Q: What does r2SCAN give for monoclinic TiSc2S4 (#12)?
A: The main component V_zz of the EFG tensor at Sc is -0.66 ×10²¹ V/m², the EFG asymmetry parameter η at the Sc site is 0.32, the Sc NQCC (absolute value) is 3.52 MHz, the frequency of the uppermost Sc NQR line is 0.746 MHz, the main component V_zz of the EFG tensor at Ti is -4.21 ×10²¹ V/m² and the EFG asymmetry parameter η at the Ti site is 0.50.

Q: What does r2SCAN give for monoclinic Pd8Nb2Ti (#12)?
A: The mean Ti Bader volume is 9.9 Å³, the mean Nb Bader volume is 12.9 Å³ and the mean Pd Bader volume is 16.7 Å³.

Task: estimate the r2SCAN with spin–orbit coupling result for monoclinic SnSrS2 (#8) (remark: The undoped crystal's own electrons and holes change the coefficient by 10 μV/K or more up to 10¹⁸ per cm³ at 900 K, and the second set's often at heavier doping and lower temperature too. Those values hang on the gap, and on giving electrons and holes the same relaxation time. r2SCAN usually makes a gap too narrow. HSE06 gives these bands a gap of 0.82 eV).
Answer: intrinsic conductivity per relaxation time σ/τ at 300 K along the least conductive axis 3.7e-06 ×10¹⁸ per Ω m s, intrinsic conductivity per relaxation time σ/τ at 600 K along the least conductive axis 0.0046 ×10¹⁸ per Ω m s and intrinsic conductivity per relaxation time σ/τ at 900 K along the least conductive axis 0.062 ×10¹⁸ per Ω m s

Q: What does HSE06 with spin–orbit coupling give for CB electrons in hexagonal yttrium sulfofluoride (YSF) (#194)?
A: The highest power factor normalised by the relaxation time at 300 K is 13 ×10¹⁰ W/(m K² s), the highest power factor normalised by the relaxation time at 600 K is 35 ×10¹⁰ W/(m K² s) and the highest power factor normalised by the relaxation time at 900 K is 61 ×10¹⁰ W/(m K² s).

Q: What does r2SCAN+rVV10 give for orthorhombic LaSeCl (#62) (at 600 K)?
A: The κ_L along a is 1.4 W m⁻¹ K⁻¹, the κ_L,b is 1.3 W m⁻¹ K⁻¹ and the κ_lat (c axis) is 1.2 W m⁻¹ K⁻¹.

Q: What does r2SCAN+DMFT at 600 K with a fixed double counting give for Co5Ni (P-62m) (double counting: fixed, bands: r2scan, kelvin: 600)?
A: The spectral weight on magnetic ions normalised to the total at the poorer edge of the DMFT energy gap, assigned 0 if there is no gap or a broad band sets it is 0.00 %.

Q: What does r2SCAN give for orthorhombic dipotassium peroxide (K2O2) (#64)?
A: The magnetization M is 0.00 μB per atom.

Q: What does r2SCAN+rVV10 give for non-crystalline (SiO2)0.701(Al2O3)0.149(La2O3)0.117(B2O3)0.032 (remark: a learned potential made the glass)?
A: The material density is 3.24 g/cc.

Q: What does r2SCAN+rVV10 give for monoclinic Sn6PTe3Se2 (#12)?
A: The imaginary part of the dielectric constant due to interband transitions at 0.5 eV is 9.3, the imaginary part of the dielectric constant due to interband transitions at 0.75 eV is 3.9, the imaginary part of the dielectric constant due to interband transitions at 1 eV is 8.4, the imaginary part of the dielectric constant due to interband transitions at 1.25 eV is 26, the imaginary part of the dielectric constant due to interband transitions at 1.5 eV is 50 and the imaginary part of the dielectric constant due to interband transitions at 2 eV is 49.

Q: What does HSE06 give for Cu on a lattice site in cubic carbon (C) (#227)?
A: The E(-/2-) - E_VBM is 4.05 eV and the E_CBM - E(-/2-) is 1.25 eV.

Task: estimate the r2SCAN+rVV10 result for I4/mcm W5Si3(100) on P63mc AlN(10-10).
Answer: d_min (film–substrate) 1.93 angstrom and interface dipole potential step ΔV 0.60 eV

Task: estimate the HSE06+D3(BJ) result for C2H18ZnN2O12S2 (P-1) (at 1 GPa).
Answer: computed minimum direct band gap 7.476 eV

Q: What does r2SCAN with HSE06 band edges give for Si on Ti's site in Ti2O(PO4)2 (P-1) (site 2i at 0.14 0.38 0.31)?
A: The E(+/0) - E_VBM is 1.20 eV and the E_CBM - E(+/0) is 3.60 eV.

Task: estimate the PET-MAD-S 1.6 (machine-learned potential) result for tetragonal ZnAuAg2Ba (#107).
Answer: G_VRH 14.57 GPa, E_Hill 40.24 GPa, C11 77.30 GPa, C12 35.23 GPa, C13 52.58 GPa and C33 71.96 GPa

Q: What does r2SCAN give for orthorhombic RhTmGe (#62)?
A: The unscreened free-electron (Drude) plasma energy is 3.08 eV, the minimum unscreened plasma energy over polarizations is 2.57 eV, the lowest plasmon frequency is 16.47 eV, the α_s (opaque sample) is 50 %, the visible transmittance T_vis at a film thickness of 10 nm is 29 % and the width of the photon-energy range with hyperbolic dispersion is 0.00 eV.

Task: estimate the r2SCAN+DMFT at 600 K with a fixed double counting result for tetragonal IrFe2 (#139) (double counting: fixed, bands: r2scan, kelvin: 600).
Answer: spectral weight on magnetic ions normalised to the total at the poorer edge of the DMFT energy gap, assigned 0 if there is no gap or a broad band sets it 0.00 % and mean persistent Fe moment (DMFT) 2.26 μ_B